Simulation summary

EAM (force field) run on Ta3Co2 in I4/mmm finished: unit-cell volume = 151.8 Å³, number of formula units Z = 2, volume per atom = 15.18 Å³
r2SCAN+rVV10 run on La4CuTe8 in Pm finished: unit cell volume (Z = 1) = 422.0 Å³, volume per atom = 32.46 Å³
r²SCAN run on Ni5B3 in I4/mcm finished: volume of the conventional unit cell = 269.8 Å³, number of atoms in the cell = 32, volume per atom = 8.430 Å³
PBEsol run on Ba2CuO3 in Immm finished: unit cell volume (12 atoms) = 198.6 Å³, volume per atom = 16.55 Å³
Stillinger-Weber (force field) run on Cd3ZnSeTe3 in R3m finished: cell volume (hexagonal axes) = 742.3 Å³, number of atoms in the cell = 24
r2SCAN+rVV10 run on CaCdCl4 in R-3m finished: cell volume V (hexagonal axes) = 467.8 Å³, number of atoms in the cell = 18, volume per atom = 25.99 Å³
PBEsol run on V3Re4N5 in P-6m2 finished: unit cell volume (Z = 1) = 118.2 Å³
vdW-DF-cx run on K2NiF6 in Fm-3m finished: cell volume V = 538.3 Å³, number of formula units Z = 4, volume per atom = 14.95 Å³
r²SCAN run on NbMnP in Pnma finished: unit cell volume (12 atoms) = 161.8 Å³, volume per atom = 13.48 Å³
r2SCAN+rVV10 run on C6H14O9 in C2/c finished: unit cell volume (Z = 4) = 903.6 Å³
PBEsol run on RbLaNb2O7 in Ima2 finished: cell volume V = 658.7 Å³, number of formula units Z = 4
r2SCAN+U run on 4H-BaSrMn2O6 finished: cell volume = 244.4 Å³, number of formula units Z = 2
HSE06 run on CaRh2GaGe in I4mm finished: cell volume V = 180.1 Å³, number of atoms in the cell = 10
PBEsol run on LiBiO3 in R-3c finished: volume of the unit cell (hexagonal axes) = 360.7 Å³, number of atoms in the cell = 30
LDA run on SnGe3O8 in Immm finished: volume of the conventional unit cell = 233.7 Å³, number of formula units Z = 2, volume per atom = 9.739 Å³
PBEsol run on Sn2Bi2Te4S in Cm finished: cell volume = 581.1 Å³, number of atoms in the cell = 18
SevenNet-l3i5 (machine-learned potential) run on Pb2NbRuO6 in P4/mmm finished: conventional cell volume = 134.0 Å³, number of atoms in the cell = 10
r2SCAN+rVV10 run on RbNa3Pd2C4 in P21/m finished: volume of the conventional unit cell = 389.4 Å³, number of formula units Z = 2
r²SCAN run on KTi2V3O12 in R-3c finished: unit-cell volume (hexagonal axes, 108 atoms) = 1643 Å³, volume per atom = 15.21 Å³
r²SCAN run on ordered Cd0.5Zn0.5Se in P3m1 finished: conventional cell volume = 412.9 Å³, number of atoms in the cell = 16
PBE run on LuFe2Si3 in I4/mmm finished: volume of the unit cell (Z = 4) = 358.3 Å³
PBE+D3(BJ) run on CoP4 in Immm finished: unit cell volume (Z = 2) = 139.9 Å³
r²SCAN run on VFe2AlB4 in Pmmm finished: cell volume V = 68.64 Å³, number of atoms in the cell = 8
Stillinger-Weber (force field) run on Cd2SSe in R3m finished: conventional cell volume (hexagonal axes) = 314.8 Å³, number of formula units Z = 3